DFT results

formula & symmetry & system & theory & remark & ΔH$_{f}$ [eV atom⁻¹] \\
\hline
Y$_{5}$Si$_{2.25}$In$_{0.75}$ & P6$_{3}$/mcm, no. 193 & randomly substituted solid solution & r2SCAN & - & -0.71 \\
Ca$_{2}$PdAu$_{3}$Al$_{4}$ & P$\bar{4}$m2, no. 115 & - & r2SCAN & - & -0.73 \\
Sr2Bi2O2S3 & C2/m & - & PBEsol & - & -1.59 \\
SrCeP2 & R-3m & - & r2SCAN+rVV10 & - & -1.50 \\
Co$_{2}$NiAg$_{3}$ & P3m1, no. 156 & - & PBEsol & - & 0.32 \\
YWN3 & R3c & - & LDA & doubtful: it includes the strain energy of another functional's geometry & -1.35 \\
Sr$_{2}$MgZn & Fm$\bar{3}$m, no. 225 & - & HSE06 & doubtful: it includes the strain energy of another functional's geometry & -0.06 \\
Ti$_{3}$HfC$_{3}$N & Amm2, no. 38 & - & OFR2 & doubtful: it includes the strain energy of another functional's geometry & -1.29 \\
LiPdGeO$_{4}$ & Imma, no. 74 & - & r2SCAN & - & -1.45 \\
Y$_{5}$IrIn$_{4}$ & P4/mmm, no. 123 & - & r2SCAN & - & -0.67 \\
RbAuF6 & R-3 & - & vdW-DF-C09 & - & -1.59 \\
C$_{20}$H$_{36}$Sn$_{2}$ & P$\bar{1}$, no. 2 & - & r2SCAN+rVV10 & - & -0.07 \\